{"formula": "BiO2", "sg": "C2/c", "xc": "r²SCAN", "mean phonon frequency ⟨ω⟩ for Bi atoms [1/cm]": 128, "mean phonon frequency ⟨ω⟩ for O atoms [1/cm]": 386}
{"formula": "NiAs-type titanium monoantimonide", "xc": "r²SCAN", "mean phonon frequency ⟨ω⟩ for Ti atoms [1/cm]": 200, "mean phonon frequency ⟨ω⟩ for Sb atoms [1/cm]": 129}
{"formula": "Ga₂MgSiAs₄", "sg": "I4̄2m, tetragonal", "xc": "r²SCAN", "mean phonon frequency ⟨ω⟩ for Mg atoms [1/cm]": 262, "mean phonon frequency ⟨ω⟩ for Ga atoms [1/cm]": 167, "mean phonon frequency ⟨ω⟩ for Si atoms [1/cm]": 341, "mean phonon frequency ⟨ω⟩ for As atoms [1/cm]": 176}
{"formula": "erbium hydroxide (Er(OH)₃)", "sg": "P6₃/m, hexagonal", "xc": "r²SCAN", "mean phonon frequency ⟨ω⟩ for Er atoms [1/cm]": 132, "mean phonon frequency ⟨ω⟩ for O atoms [1/cm]": 408, "mean phonon frequency ⟨ω⟩ for H atoms [1/cm]": 1623}